- NiGa₃ (Cmcm): r²SCAN states at the Fermi level 0.25 per eV per atom
- Ca₂Ag₃Au₄ (Fmmm): r²SCAN states at the Fermi level 0.30 per eV per atom
- Pd₂GaAl₈ (C2/m): r²SCAN states at the Fermi level 0.22 per eV per atom
- Hf₂Ni₃Rh₃ (Pmmm): r²SCAN states at the Fermi level 0.42 per eV per atom
- CrZn₃ (Cmcm): r²SCAN states at the Fermi level 0.36 per eV per atom
- SmMg2Cu9 (P63/mmc): r²SCAN states at the Fermi level 0.37 per eV per atom
- ScZrFeNi (F4̄3m): r²SCAN states at the Fermi level 0.47 per eV per atom
- YCo3Ni2 (P6/mmm): r²SCAN states at the Fermi level 0.90 per eV per atom
- ScZr₂Sn₂ (P4/mbm): r²SCAN states at the Fermi level 0.56 per eV per atom
- Y8CoCu2 (C2/m): r²SCAN states at the Fermi level 0.67 per eV per atom
- Y4RuCu (C2/c): r²SCAN states at the Fermi level 0.84 per eV per atom
- IrAuZn₂ (P4/mmm): r²SCAN states at the Fermi level 0.23 per eV per atom